Simulation summary

DFT (r2SCAN) gives intermetallic ScPd2Al (space group P4/mmm) a ΔH_f of -0.89 eV atom⁻¹.
DFT (r2SCAN) gives a neutral O interstitial in La12InSn3 (space group P4/mmm) (32-atom cell) a N(E) within ~0.4 eV of E_F of 1.115 states/eV per atom.
r²SCAN+rVV10 predicts that C24H16Cu4N30 (space group P-1) has a spontaneous magnetization of 0.059 T.
r²SCAN+U predicts that plutonium vanadium fluoride (PuVF6) (space group P-1) has an E_above_hull of 68 meV/atom, a mass per unit volume of 6.16 g/cm³ and a SOC-corrected formation energy of -3.614 eV atom⁻¹.
DFT (r2SCAN) gives intermetallic LaAuPb (space group P63/mmc) a R at λ = 450 nm of 42 %, a R at λ = 550 nm of 49 %, a R at λ = 633 nm of 52 % and a R at λ = 650 nm of 52 %.
rev-vdW-DF2 gives ordered Hf0.25Zr0.75S2 (space group R-3m) a ΔH_f of -1.71 eV atom⁻¹.
DFT (PBEsol) predicts that zirconium rhenium aluminum silicide (Zr6Re6AlSi5) (space group P-62m) has a bulk modulus B_0 of 216 GPa.
DFT (r2SCAN) predicts that the (001) facet of Mo5B2P (space group I4/mcm) (top layer 2 Mo, then MoB2) has a work function φ of 4.04 eV.